Simulation summary

ZnIr$_2$Zr$_3$ (space group P4/mmm) by r2SCAN meta-GGA => reflectivity at 450 nm 44 %, reflectivity at 550 nm 56 %, reflectivity at 633 nm 60 %, reflectivity at 650 nm 60 %
In$_2$Pd$_5$Sb (space group I4/mmm) by r2SCAN meta-GGA => reflectivity at 450 nm 45 %, reflectivity at 550 nm 52 %, reflectivity at 633 nm 58 %, reflectivity at 650 nm 60 %